r²SCAN+U predicts that LiLaNpO<sub>5</sub> (C2/c) has a magnetic moment of 0.0 μB/atom.